Simulation summary

Ba3Zn2NiO6 (C2); r²SCAN+rVV10 (remark: another spin order may be lower); net magnetisation per formula unit 2.00 μ_B
W3O7(PO4)F (P1); HSE06+D3; net magnetisation per formula unit 0.00 μ_B
Mn3Cd2O8 (No. 12); HISS (remark: not the ground state); net magnetisation per formula unit 9.00 μ_B
MgSc (No. 227); r2SCAN (remark: the magnetic order is undecided); net magnetisation per formula unit 0.00 μ_B
Hf2ZnMnO6 (No. 146); PBEsol (remark: another spin order may be lower); net magnetisation per formula unit 5.0 μ_B
SrC3 (No. 6); r²SCAN+rVV10; net magnetisation per formula unit 0.00 μ_B
IrLiSe2 (No. 62); r2SCAN; net magnetisation per formula unit 0.00 μ_B
Be2RuMo (No. 225); PBE; net magnetisation per formula unit 0.00 μ_B
WSCl4 (P-1); r²SCAN+rVV10; net magnetisation per formula unit 0.00 μ_B
Mn3Ru (Cmcm); r2SCAN; net magnetisation per formula unit 3.90 μ_B
Ga3AlN4 (Cm); r2SCAN; net magnetisation per formula unit 0.00 μ_B
C14 Mn2Hf; BEEF-vdW (remark: in its own antiferromagnetic order); net magnetisation per formula unit 0.00 μ_B